Computed values

Task: estimate the DFT-r2SCAN result for Ca6As2NS in P2_1/c.
Answer: distance to the convex hull 95 meV atom⁻¹, cohesive energy 3.99 eV/atom, total DOS at the Fermi energy 0.20 per eV per atom, band value of the electronic specific heat coefficient 4.8 mJ/(mol K²) and density 2.98 g/cc

Task: estimate the DFT-r2SCAN result for ScBeB4 in Pbam.
Answer: distance to the convex hull 0.0 meV atom⁻¹, cohesive energy 5.97 eV/atom, total DOS at the Fermi energy 0.10 per eV per atom, band value of the electronic specific heat coefficient 1.44 mJ/(mol K²) and density 3.17 g/cc

Q: What does DFT-r2SCAN give for Ta3Mo in Immm?
A: The distance to the convex hull is 7 meV atom⁻¹, the cohesive energy is 7.49 eV/atom, the total DOS at the Fermi energy is 0.88 per eV per atom, the band value of the electronic specific heat coefficient is 8.28 mJ/(mol K²), the density is 15.28 g/cc and the ΔHf (incl. SOC) is -0.123 eV/atom.

Task: estimate the DFT-r2SCAN result for BaRhIrP2 in I-4m2.
Answer: distance to the convex hull 5 meV atom⁻¹, cohesive energy 5.32 eV/atom, total DOS at the Fermi energy 0.49 per eV per atom, band value of the electronic specific heat coefficient 5.80 mJ/(mol K²), density 8.25 g/cc and ΔHf (incl. SOC) -1.041 eV/atom

Q: What does DFT-r2SCAN give for HfCuIn in P63mc?
A: The distance to the convex hull is 34 meV atom⁻¹, the cohesive energy is 4.44 eV/atom, the total DOS at the Fermi energy is 0.21 per eV per atom, the band value of the electronic specific heat coefficient is 1.53 mJ/(mol K²), the density is 10.64 g/cc and the ΔHf (incl. SOC) is -0.225 eV/atom.

Q: What does DFT-r2SCAN give for Cs2YHg3F12 in R-3m?
A: The distance to the convex hull is 70 meV atom⁻¹, the cohesive energy is 3.42 eV/atom, the total DOS at the Fermi energy is 0.19 per eV per atom, the band value of the electronic specific heat coefficient is 7.9 mJ/(mol K²), the density is 4.97 g/cc and the ΔHf (incl. SOC) is -2.451 eV/atom.

Task: estimate the DFT-r2SCAN result for MoPt3Zn2 in P4/mmm.
Answer: distance to the convex hull 22 meV atom⁻¹, cohesive energy 4.78 eV/atom, total DOS at the Fermi energy 0.45 per eV per atom, band value of the electronic specific heat coefficient 6.30 mJ/(mol K²), density 15.48 g/cc and ΔHf (incl. SOC) -0.495 eV/atom

Q: What does DFT-r2SCAN give for LiZn13 in Fm-3c?
A: The distance to the convex hull is 0.0 meV atom⁻¹, the cohesive energy is 1.55 eV/atom, the total DOS at the Fermi energy is 0.10 per eV per atom, the band value of the electronic specific heat coefficient is 3.4 mJ/(mol K²) and the density is 6.54 g/cc.

Task: estimate the r²SCAN+U result for Tl5Pu3O12 in P-62m.
Answer: distance to the convex hull 210 meV atom⁻¹, total DOS at the Fermi energy 0.05 per eV per atom, band value of the electronic specific heat coefficient 2.2 mJ/(mol K²), density 8.78 g/cc and N(EF) with SOC 0.05 per eV per atom

Task: estimate the DFT-r2SCAN result for Ba2FeNi2N2 in Cmce.
Answer: distance to the convex hull 64 meV atom⁻¹, cohesive energy 4.42 eV/atom, total DOS at the Fermi energy 0.34 per eV per atom, band value of the electronic specific heat coefficient 5.60 mJ/(mol K²) and density 5.67 g/cc

Q: What does r²SCAN+rVV10 give for Tl5Sn3Cl12 in P-62m?
A: The distance to the convex hull is 76 meV atom⁻¹, the cohesive energy is 3.07 eV/atom, the total DOS at the Fermi energy is 0.38 per eV per atom, the band value of the electronic specific heat coefficient is 17.8 mJ/(mol K²), the density is 4.95 g/cc and the ΔHf (incl. SOC) is -1.123 eV/atom.

Q: What does DFT-r2SCAN give for LaYbZn2 in Fm-3m?
A: The distance to the convex hull is 0.0 meV atom⁻¹, the cohesive energy is 2.58 eV/atom, the total DOS at the Fermi energy is 0.83 per eV per atom, the band value of the electronic specific heat coefficient is 7.84 mJ/(mol K²), the density is 7.44 g/cc and the ΔHf (incl. SOC) is -0.362 eV/atom.

Q: What does DFT-r2SCAN give for La4Zn2GaAl in R-3m?
A: The distance to the convex hull is 32 meV atom⁻¹, the cohesive energy is 3.56 eV/atom, the total DOS at the Fermi energy is 0.90 per eV per atom, the band value of the electronic specific heat coefficient is 16.96 mJ/(mol K²) and the density is 6.02 g/cc.

Q: What does DFT-r2SCAN give for Zr2GaSi in Amm2?
A: The distance to the convex hull is 8 meV atom⁻¹, the cohesive energy is 5.60 eV/atom, the total DOS at the Fermi energy is 0.41 per eV per atom, the band value of the electronic specific heat coefficient is 3.92 mJ/(mol K²) and the density is 6.31 g/cc.

Q: What does DFT-r2SCAN give for V6Au in R-3?
A: The distance to the convex hull is 17 meV atom⁻¹, the cohesive energy is 4.56 eV/atom, the total DOS at the Fermi energy is 0.84 per eV per atom, the band value of the electronic specific heat coefficient is 13.86 mJ/(mol K²), the density is 8.64 g/cc and the ΔHf (incl. SOC) is -0.079 eV/atom.

Q: What does DFT-r2SCAN give for Ca2NbIr4Ge3 in P-4m2?
A: The distance to the convex hull is 42 meV atom⁻¹, the cohesive energy is 5.77 eV/atom, the total DOS at the Fermi energy is 0.67 per eV per atom, the band value of the electronic specific heat coefficient is 15.8 mJ/(mol K²), the density is 10.5 g/cc and the ΔHf (incl. SOC) is -0.685 eV/atom.